Calculated properties

[r2SCAN] orthorhombic CdGeN2 in Pna2_1, orthorhombic, at a temperature of 600 K: median mean free path (MFP) of heat-conducting phonons = 200 nm, thermal-conductivity-weighted median phonon group velocity = 3.1 km/s, median lifetime of heat-carrying phonons = 49 ps
[r2SCAN] CaCuGeO4·H2O in P21/c, at 300 K: median mean free path (MFP) of heat-conducting phonons = 36 nm, thermal-conductivity-weighted median phonon group velocity = 3.0 km/s, median lifetime of heat-carrying phonons = 11 ps
[r²SCAN+rVV10] Na2ZnSn2S6 in Fdd2, at 300 K: median mean free path (MFP) of heat-conducting phonons = 12 nm, thermal-conductivity-weighted median phonon group velocity = 1.9 km/s, median lifetime of heat-carrying phonons = 6.7 ps
[r²SCAN+rVV10] monoclinic CrPS2Se2 in C2/m, monoclinic, at a temperature of 600 K: median mean free path (MFP) of heat-conducting phonons = 39 nm, thermal-conductivity-weighted median phonon group velocity = 2.5 km/s, median lifetime of heat-carrying phonons = 15 ps